DFT results

At the HSE06 + spin-orbit coupling level, conduction electrons in Ga1 In3 O6 (R-3, No. 148) shows a thermoelectric power at 600 K and a carrier density of 1e+18 cm⁻³ of -394 μV K⁻¹, a thermoelectric power at 600 K and a carrier density of 1e+19 cm⁻³ of -205 μV K⁻¹ and a thermoelectric power at 600 K and a carrier density of 1e+20 cm⁻³ of -66 μV K⁻¹.
At the r²SCAN level, Au1 Ba2 O6 Sc1 (Fm-3m, No. 225) (temperature: 300 K) shows a frequency at which the normalised accumulated lattice thermal conductivity reaches 50% of 73 cm-1 and a frequency at which the normalised accumulated lattice thermal conductivity reaches 90% of 170 cm-1.
At the GGA-PBEsol level, K1 Rb1 S3 Sn2 (R-3m, No. 166) shows an electron effective mass m* of 0.24 m_0.
At the r²SCAN+U+rVV10 level, Cl6 V1 Zr1 (P-31c, No. 163) shows a mean atoms-in-molecules (AIM) charge on Zr of 2.44 e, a mean atoms-in-molecules (AIM) charge on V of 1.46 e and a mean atoms-in-molecules (AIM) charge on Cl of -0.65 e.
At the r²SCAN+U level, Mo4 Ni4 O19 (P1, No. 1) shows a stiffness matrix element C<sub>24</sub> of -1.2 GPa, a stiffness matrix element C<sub>25</sub> of 8.7 GPa, a stiffness matrix element C<sub>26</sub> of 17.0 GPa, a stiffness matrix element C<sub>34</sub> of -4.0 GPa, a stiffness matrix element C<sub>35</sub> of 7.4 GPa and a stiffness matrix element C<sub>36</sub> of 0.3 GPa.
According to r²SCAN, Ca3 Ga6 Pt5 (Pmmn, No. 59) has a density of states at the Fermi level with spin-orbit coupling of 0.44 per eV per atom.
According to r²SCAN, O3-NaTiO<sub>2</sub> has an E<sub>f</sub> of -2.70 eV/atom.
At the PET-OMAD-S (machine-learned potential) level, Mo1 Si1 Ti1 (Fmmm, No. 69) shows a Voigt–Reuss–Hill shear modulus of 96.19 GPa, a VRH-averaged elastic modulus E of 244.5 GPa, a Voigt-Reuss-Hill Poisson ratio ν<sub>VRH</sub> of 0.271, a longitudinal wave speed c<sub>L</sub> in a polycrystal of 6.836 km/s, an aggregate shear-wave velocity V<sub>S</sub> of 3.831 km/s and a Debye temperature derived from elastic moduli of 520.4 K.